DFT results

* MoO₁₂Sb₄ (I4/mmm): r2SCAN+U C11 365 GPa, C12 78.5 GPa, C13 40.3 GPa, C33 486 GPa, C44 85.8 GPa, C66 97.7 GPa
* SrZn2Sb2 (P-3m1): r2SCAN+rVV10 C11 99.6 GPa, C12 30.5 GPa, C13 27.0 GPa, C33 83.4 GPa, C44 6.5 GPa, C14 2.6 GPa
* K2Mn(SeO4)2·2H2O (P-1): r2SCAN+U C45 2.4 GPa, C46 1.9 GPa, C56 5.6 GPa
* HfSbTe (Immm): r2SCAN+rVV10 C11 136 GPa, C12 25.9 GPa, C13 71.5 GPa, C22 225 GPa, C23 37.9 GPa, C33 138 GPa
* Ga₄Si₂Sr₃ (C2/m): r²SCAN C44 48.7 GPa, C55 49.7 GPa, C66 44.4 GPa, C15 -9.6 GPa, C25 -9.1 GPa, C35 -16.7 GPa
* AuS₂Y (Pnma): r²SCAN C11 67.6 GPa, C12 33.2 GPa, C13 59.8 GPa, C22 76.3 GPa, C23 35.9 GPa, C33 97.7 GPa
* EuGa₂ (Imma): r²SCAN C11 96.0 GPa, C12 29.5 GPa, C13 44.7 GPa, C22 89.9 GPa, C23 41.0 GPa, C33 82.4 GPa
* Al₂Bi₅O₁₂ (C2/m): r²SCAN C46 5.0 GPa
* TaIrCu (Imm2): r²SCAN C44 145 GPa, C55 59.8 GPa, C66 148 GPa
* Cs₃PSe₇Sn (P-1): r2SCAN+rVV10 C44 12.2 GPa, C55 6.7 GPa, C66 5.4 GPa, C14 -0.8 GPa, C15 -0.4 GPa, C16 0.9 GPa
* Ag₂BiSn₂ (P4/mbm): r²SCAN C11 68.0 GPa, C12 66.5 GPa, C13 59.8 GPa, C33 63.3 GPa, C44 12.8 GPa, C66 8.1 GPa
* O₇Te₂Zn₂ (P1): r²SCAN C11 119 GPa, C12 46.2 GPa, C13 53.8 GPa, C22 101 GPa, C23 43.2 GPa, C33 138 GPa
* CoPt₆Rh (P4/mmm): r²SCAN C11 335 GPa, C12 205 GPa, C13 199 GPa, C33 339 GPa, C44 120 GPa, C66 124 GPa
* InMg₃Sr₂ (R-3m): r²SCAN C11 60.3 GPa, C12 17.3 GPa, C13 14.9 GPa, C33 61.8 GPa, C44 20.4 GPa, C14 4.3 GPa
* Nb₂O₈TiZn (P2): r²SCAN C44 53.4 GPa, C55 89.6 GPa, C66 41.2 GPa, C15 0.8 GPa, C25 -11.5 GPa, C35 -0.1 GPa
* AsBa₂GeSb (P2₁/m): r2SCAN+rVV10 C46 -2.2 GPa
* AgCuF₈Pd₂ (P-1): r²SCAN C44 16.5 GPa, C55 39.3 GPa, C66 16.4 GPa, C14 -6.7 GPa, C15 -1.5 GPa, C16 -6.0 GPa
* Sb₂Se₃ (P2₁/m): r2SCAN+rVV10 C46 13.9 GPa
* AgAsS (Pnma): r²SCAN C44 20.3 GPa, C55 21.4 GPa, C66 4.2 GPa
* Ag₂Cu₂Pd₃ (C2/m): r²SCAN C11 232 GPa, C12 117 GPa, C13 107 GPa, C22 191 GPa, C23 141 GPa, C33 197 GPa
* CoFeIrV (Pmmm): r²SCAN C11 291 GPa, C12 186 GPa, C13 168 GPa, C22 306 GPa, C23 139 GPa, C33 284 GPa
* 2-MnP₄: r²SCAN C11 340 GPa, C12 47.2 GPa, C13 79.1 GPa, C22 310 GPa, C23 62.4 GPa, C33 284 GPa
* Cu₁₀FeGe₅S₂₀Zn₄ (C2): r²SCAN C44 51.7 GPa, C55 32.8 GPa, C66 50.8 GPa, C15 13.4 GPa, C25 1.1 GPa, C35 -13.2 GPa
* Y3Ni2PdIn3 (P-62m): r²SCAN C11 137 GPa, C12 70.3 GPa, C13 80.9 GPa, C33 108 GPa, C44 52.5 GPa